First-principles data

We ran a learned potential, harmonic, at constant volume, on a structure that the potential relaxed and DFT didn't on CoIrSb2 (P-3m1) (element: Sb) and found that its harmonic heat capacity at 298 K by a learned potential is 95.2 J/(mol K).

We ran PET-OMAD, quasi-harmonic to first order, at constant pressure (on a structure that the potential relaxed and DFT didn't) on calcite-type aluminum orthoborate (AlBO3) (#167) and found that its heat capacity at constant pressure at 300 K by a learned potential is 73.5 J/(mol K).

We ran PBEsol, quasi-harmonic to first order, at constant pressure on the tantalum antimonide TaSb (#187) and found that its heat capacity at constant pressure at 300 K by PBEsol is 48.2 J/(mol K).

We ran DFT (PBEsol) on B3N2P (#119) and found that its lowest optical phonon at the zone centre (negative if imaginary) is 349.7 cm⁻¹, its mean linear thermal expansion coefficient at 300 K is 2.674 10⁻⁶/K, its thermal expansion coefficient across the c axis at 300 K is 2.683 10⁻⁶/K, its thermal expansion coefficient along the c axis at 300 K is 2.656 10⁻⁶/K, its mean Grüneisen parameter at 300 K is 0.879 and its heat capacity at constant pressure at 300 K is 69.00 J/(mol K).

When NaSbN2 (R-3m) (element: Sb) is calculated with PBEsol, harmonic, the ratio of the lowest phonon gap's upper edge to its lower (1 if there is no gap) by PBEsol is 1.22, the zero-point energy by PBEsol is 63.4 meV per atom, the vibrational entropy at 298 K by PBEsol is 77.6 J/(mol K), the harmonic heat capacity at 298 K by PBEsol is 78.0 J/(mol K), the mean frequency of Sb's vibrations by PBEsol is 201 cm⁻¹ and the root-mean-square displacement of Sb along one axis at 298 K by PBEsol is 0.057 Å.

We ran PBEsol, quasi-harmonic to first order, at constant pressure, with the electrons' part, if any on B2 YbZn (#221) and found that its heat capacity at constant pressure at 300 K by PBEsol is 51.6 J/(mol K).

When ScIn3N4 (Pm-3m) is calculated with DFT (PBEsol), the mean linear thermal expansion coefficient at 300 K is 10.58 10⁻⁶/K, the mean Grüneisen parameter at 300 K is 2.094, the heat capacity at constant pressure at 300 K is 170.08 J/(mol K) and the entropy at 298.15 K is 181.68 J/(mol K).

As measured, KBr (Fm-3m) has a Grüneisen parameter of 1.46 (NaCl structure, 298 K, thermal expansion data) and a heat capacity of 53.6 J/(mol K) (298 K). When B1 potassium bromide (KBr) is calculated with DFT (PBEsol) (remark: doubtful), the mean Grüneisen parameter at 300 K is 1.598 and the heat capacity at constant pressure at 300 K is 51.84 J/(mol K).